According to r2SCAN, BaPd$_2$SnS$_4$ in I-42m has an ε$_2$ at 0.5 eV excluding the intraband (Drude) term of 30, an ε$_2$ at 0.75 eV excluding the intraband (Drude) term of 17, an ε$_2$ at 1 eV excluding the intraband (Drude) term of 7.4, an ε$_2$ at 1.25 eV excluding the intraband (Drude) term of 6.1, an ε$_2$ at 1.5 eV excluding the intraband (Drude) term of 10 and an ε$_2$ at 2 eV excluding the intraband (Drude) term of 6.5.
According to r2SCAN, Yb2Zn17 in R-3m has an ε$_2$ at 0.5 eV excluding the intraband (Drude) term of 169, an ε$_2$ at 0.75 eV excluding the intraband (Drude) term of 88, an ε$_2$ at 1 eV excluding the intraband (Drude) term of 50, an ε$_2$ at 1.25 eV excluding the intraband (Drude) term of 29, an ε$_2$ at 1.5 eV excluding the intraband (Drude) term of 27 and an ε$_2$ at 2 eV excluding the intraband (Drude) term of 25.
According to r2SCAN, η-W$_3$Ni$_3$C has an ε$_2$ at 0.5 eV excluding the intraband (Drude) term of 129, an ε$_2$ at 0.75 eV excluding the intraband (Drude) term of 57, an ε$_2$ at 1 eV excluding the intraband (Drude) term of 52, an ε$_2$ at 1.25 eV excluding the intraband (Drude) term of 43, an ε$_2$ at 1.5 eV excluding the intraband (Drude) term of 46 and an ε$_2$ at 2 eV excluding the intraband (Drude) term of 29.
At the r2SCAN level, YNi4Zn8 in I4/mmm shows an ε$_2$ at 0.5 eV excluding the intraband (Drude) term of 72, an ε$_2$ at 0.75 eV excluding the intraband (Drude) term of 37, an ε$_2$ at 1 eV excluding the intraband (Drude) term of 27, an ε$_2$ at 1.25 eV excluding the intraband (Drude) term of 18, an ε$_2$ at 1.5 eV excluding the intraband (Drude) term of 15 and an ε$_2$ at 2 eV excluding the intraband (Drude) term of 17.
According to r2SCAN+rVV10, La3AlC3 in Pmma has an ε$_2$ at 3 eV excluding the intraband (Drude) term of 6.9 and an ε$_2$ at 5 eV excluding the intraband (Drude) term of 5.5.
At the r2SCAN level, Cu$_5$Ge in C2/m shows an ε$_2$ at 3 eV excluding the intraband (Drude) term of 9.1 and an ε$_2$ at 5 eV excluding the intraband (Drude) term of 6.9.
According to r2SCAN, Cu$_2$Mo$_3$Se$_4$ in P-1 has an ε$_2$ at 0.5 eV excluding the intraband (Drude) term of 11, an ε$_2$ at 0.75 eV excluding the intraband (Drude) term of 7.9, an ε$_2$ at 1 eV excluding the intraband (Drude) term of 5.6, an ε$_2$ at 1.25 eV excluding the intraband (Drude) term of 3.6, an ε$_2$ at 1.5 eV excluding the intraband (Drude) term of 2.3 and an ε$_2$ at 2 eV excluding the intraband (Drude) term of 7.5.
At the r2SCAN+rVV10 level, KTcP in P4/nmm shows an ε$_2$ at 0.5 eV excluding the intraband (Drude) term of 21, an ε$_2$ at 0.75 eV excluding the intraband (Drude) term of 18, an ε$_2$ at 1 eV excluding the intraband (Drude) term of 17, an ε$_2$ at 1.25 eV excluding the intraband (Drude) term of 11, an ε$_2$ at 1.5 eV excluding the intraband (Drude) term of 6.7 and an ε$_2$ at 2 eV excluding the intraband (Drude) term of 4.3.
At the r2SCAN level, YNi$_3$Al$_9$ in R32 shows an ε$_2$ at 3 eV excluding the intraband (Drude) term of 24 and an ε$_2$ at 5 eV excluding the intraband (Drude) term of 8.4.
At the r2SCAN level, Ca$_2$Cu$_4$Ga$_3$Sn in P-4m2 shows an ε$_2$ at 3 eV excluding the intraband (Drude) term of 5.7 and an ε$_2$ at 5 eV excluding the intraband (Drude) term of 6.4.
According to r2SCAN, La$_2$MgIn$_5$ in I4/mmm has an ε$_2$ at 0.5 eV excluding the intraband (Drude) term of 31, an ε$_2$ at 0.75 eV excluding the intraband (Drude) term of 26, an ε$_2$ at 1 eV excluding the intraband (Drude) term of 42, an ε$_2$ at 1.25 eV excluding the intraband (Drude) term of 62, an ε$_2$ at 1.5 eV excluding the intraband (Drude) term of 45 and an ε$_2$ at 2 eV excluding the intraband (Drude) term of 21.
According to r2SCAN, FePt$_5$ in P-62m has an ε$_2$ at 3 eV excluding the intraband (Drude) term of 15 and an ε$_2$ at 5 eV excluding the intraband (Drude) term of 6.2.